Compound, Space group, Case, Functional, Remark, Result
SnK2Cl2F4, "I4/mmm, No. 139", -, r2SCAN, -, bulk modulus B0 19 GPa
monoclinic HfO2, P21/c, Si on Hf's site next to Ti on Hf's site, PBE0, -, Eb for (Si_Hf-Ti_Hf)⁺ from Si_Hf⁺ + Ti_Hf⁰ (positive if bound) 0.41 eV; Eb for (Si_Hf-Ti_Hf)⁰ from Si_Hf⁰ + Ti_Hf⁰ (positive if bound) 0.30 eV; Eb for (Si_Hf-Ti_Hf)⁻ from Si_Hf⁰ + Ti_Hf⁻ (positive if bound) 0.35 eV; Eb for (Si_Hf-Ti_Hf)²⁻ from Si_Hf⁻ + Ti_Hf⁻ (positive if bound) 0.18 eV
Zr (0001) on top of BeTe (110), -, -, r²SCAN+rVV10, this method failed a lab check: work of separation, work of separation 1.91 J m⁻²
Np5NaS8, "I-4, No. 82", -, r2SCAN, -, magnetization M 0.00 Bohr magnetons per atom
Si0.69Zr0.24B0.07O0.79N0.79 glass, -, -, r²SCAN+rVV10, a learned potential made the glass, electronic dielectric constant 3.77; ε(0) 9.92
RuNiLaB2, "I-4m2, No. 119", -, r2SCAN, -, formation energy -0.53 eV atom⁻¹
TiNbVBi, I4/mmm, -0.5% biaxial strain in the (100) plane, r2SCAN, -, average volume per atom 18.1 Å³/atom
Ca3Br5Cl, "Cmmm, No. 65", -, r²SCAN+rVV10, -, conduction-band density-of-states effective mass 0.86 mₑ; conduction-band effective DOS at 300 K 2e+19 per cm³; spacing of the two lowest CBs 0.04 eV; hole effective mass 2.4 mₑ; density of states effective mass of holes 2.1 mₑ; effective density of states at the valence band edge at 300 K 7.8e+19 per cm³
Ba2SiS4, "P21/m, No. 11", negative charge carriers (e⁻), HSE06+SOC, -, S at carrier concentration 1e+18 cm⁻³ and T = 900 K -706 μV K⁻¹; S at carrier concentration 1e+19 cm⁻³ and T = 900 K -508 μV K⁻¹; S at carrier concentration 1e+20 cm⁻³ and T = 900 K -312 μV K⁻¹; S at carrier concentration 1e+21 cm⁻³ and T = 900 K -131 μV K⁻¹
cubic Laves phase Ir2Yb, -, "Lu_Yb, 1 out of 8", MACE-MPA-0 (machine-learned potential), -, substitutional energy -0.81 eV
PdLi2O2, "Immm, No. 71", Mg_Li, r²SCAN with HSE06 band edges, further charges may be stable, "spectral width of the emission at T = 300 K (h⁺ capture, initial q = 0) 0.58 eV"
Sc2(CN2)3, R-3c, Mg on Sc's site, r²SCAN with HSE06 band edges, further charges may be stable, charge-state transition level (0/−) referenced to the VBM 1.01 eV; charge-state transition level (0/−) under the CBM 3.66 eV
Bi2ErO4Cl, "P4/mmm, No. 123", Sn_Bi, r²SCAN with HSE06 band edges, -, "spectral width of the emission at T = 300 K (h⁺ capture, initial q = -1) 0.55 eV"
HfMg6O8, "Fm-3m, No. 225", for T = 300 K, r2SCAN, -, frequency ω at which the normalized cumulative κL reaches 50% 88 cm^-1; frequency ω at which the normalized cumulative κL reaches 90% 239 cm^-1
monolayer ZrS3 on Pd(110), -, -, r²SCAN+rVV10, the sheet didn't stay whole, unrelaxed work of adhesion 2.26 J m⁻²; interfacial separation d_int 1.86 Å; contact work function 4.90 eV
Ga2RuMg, "Cmcm, No. 63", -, r2SCAN, -, formation energy -0.30 eV atom⁻¹
Bi5La8Te, "I-4, No. 82", -, r²SCAN+rVV10, -, "unsigned on-site spin magnetic moment (La, w/ SOC) 0.21 μB; total spin magnetic moment with spin-orbit coupling 3.95 μB per formula unit"
La4Ge3S12, "R3c, No. 161", -, r2SCAN, -, frequency of the strongest IR mode 231 cm^-1; intensity of the strongest IR band 1095 km/mol; total infrared absorption intensity 8252 km/mol; frequency of the highest polar LO mode 422 cm^-1
SnS, Cmcm, holes, r²SCAN+SOC, "The undoped crystal's own electrons and holes change the coefficient by 10 μV/K or more up to 10¹⁹ per cm³ at 900 K, and the second set's often at heavier doping and lower temperature too. Those values hang on the gap, and on giving electrons and holes the same relaxation time. r2SCAN usually makes a gap too narrow. HSE06 gives these bands a gap of 1.31 eV", peak τ-scaled power factor σS²/τ at 300 K 9.5 ×10¹⁰ W/(m K² s); peak τ-scaled power factor σS²/τ at 600 K 22 ×10¹⁰ W/(m K² s); peak τ-scaled power factor σS²/τ at 900 K 37 ×10¹⁰ W/(m K² s)
InCs3As2(121) surface, "Ibam, No. 72", -, r²SCAN+rVV10, -, surface energy γ 0.30 J m⁻²
Ni3La3Si7, "Amm2, No. 38", -, r2SCAN, -, CIELAB lightness 78; redness (a*) 1; CIELAB yellow-blue coordinate b* 3; CIELAB chroma C* 3
CaF2, "Fm-3m, No. 225", V_F-V_F complex, r2SCAN, -, Eb for (V_F-V_F)²⁺ from V_F⁺ + V_F⁺ (positive if bound) -0.89 eV; Eb for (V_F-V_F)⁺ from V_F⁰ + V_F⁺ (positive if bound) 0.28 eV; Eb for (V_F-V_F)⁰ from V_F⁰ + V_F⁰ (positive if bound) 0.34 eV; Eb for (V_F-V_F)⁻ from V_F⁻ + V_F⁰ (positive if bound) 0.44 eV
NaAm3Ti2Sb2O14, C2/m, -, r2SCAN, -, μ0M 0.76 T
WSi2O6, "C2/c, No. 15", -, r²SCAN+U, without LO-TO splitting, highest phonon wavenumber at q = 0 (without LO–TO splitting) 1126 cm^-1